formula	space group	case	method	remark	result
cubic potassium niobium oxide	-	-	LAK	doubtful	hole mass (harmonic mean over directions) 1.586 m_e
LaPdSb	F-43m	-	DFT-r2SCAN	-	hole mass (harmonic mean over directions) 0.175 m_e
MgSiSe3	C2/c	-	TASK	-	hole mass (harmonic mean over directions) 1.075 m_e
Ag2MgSiS4	Pmn21	at the lattice parameters of Ag2CdSiS4	DFT-r2SCAN	-	hole mass (harmonic mean over directions) 1.077 m_e
Cu2TeF6	P-31m	-	DFT-PBEsol	-	hole mass (harmonic mean over directions) 2.035 m_e
BaTeI	Immm	-	GLLB-SC	doubtful	hole mass (harmonic mean over directions) 1.414 m_e
ordered In0.5Al0.5As	P3m1	-	WC	-	hole mass (harmonic mean over directions) 0.108 m_e
C6Cl4O2	P21/c	-	r2SCAN+rVV10	doubtful	hole mass (harmonic mean over directions) 2.457 m_e
ZrAuAl	F-43m	-	rSCAN	-	hole mass (harmonic mean over directions) 0.294 m_e
Cd2HgS2Se	Imm2	-	GLLB-SC	-	hole mass (harmonic mean over directions) 0.235 m_e
delafossite LaCuO2	-	(11-20) biaxial strain, ε = -1.5%	DFT-r2SCAN	doubtful	hole mass (harmonic mean over directions) 1.952 m_e
SrSiBi2O8	P-3	-	DFT-r2SCAN	doubtful	hole mass (harmonic mean over directions) 2.547 m_e
Sr2In2O5	I-42m	-	DFT-PBEsol	-	hole mass (harmonic mean over directions) 1.881 m_e; shear modulus (Hill average) 33.43 GPa; Young's modulus (Hill average) 90.84 GPa; elastic constant C11 134.6 GPa; elastic constant C12 75.31 GPa
CaCu2Se2	P-3m1	-	PBEsol+D3(BJ)	-	hole mass (harmonic mean over directions) 0.256 m_e
ordered AlAs0.25Sb0.75	I-42m	-	LMBJ	-	hole mass (harmonic mean over directions) 0.243 m_e
Mg2SnSiN4	I-42m	at 1.5 gigapascals	EV93	-	hole mass (harmonic mean over directions) 1.453 m_e